First-principles data

r2SCAN+SOC gives AuLi₄ in #87 a unit-cell volume of 157.9 Å³ and a number of formula units Z of 2.
DFT (PBE) gives Ca2Sb in I4/mmm a unit-cell volume (12 atoms) of 382.3 Å³ and a volume per atom of 31.86 Å³.
r2SCAN+rVV10 gives KNaBa₅Sc₄Sn₄ in #107 a unit-cell volume of 1149 Å³ and a number of atoms in the cell of 30.
DFT (r2SCAN) gives CuGaAlO₄ in #91 a unit-cell volume (28 atoms) of 273.0 Å³.
DFT (r2SCAN) gives TiVCr in I4mm a unit-cell volume (6 atoms) of 86.88 Å³.
r2SCAN+rVV10 predicts that ordered TlI₀.₄Br₀.₆ in #12 has a unit-cell volume (20 atoms) of 765.8 Å³.
DFT (r2SCAN) predicts that MnFeSi₂ in #123 has a unit-cell volume (4 atoms) of 41.38 Å³ and a volume per atom of 10.35 Å³.
DFT (r2SCAN) gives TmMn₆Ga₂Sn₄ in #191 a unit-cell volume of 234.0 Å³ and a number of formula units Z of 1.